According to rVV10, WMo3Se8 (space group P-6m2) (+1.5% uniaxial strain along [11-20], other dimensions held) has a lowest optical phonon at the zone centre (negative if imaginary) of 14.74 cm⁻¹.
At the HSE06+SOC level, hole transport in alpha-gold monoselenide shows a highest power factor over relaxation time (600 K) of 6.0 ×10¹⁰ W/(m K² s) and a highest power factor over relaxation time (900 K) of 10 ×10¹⁰ W/(m K² s).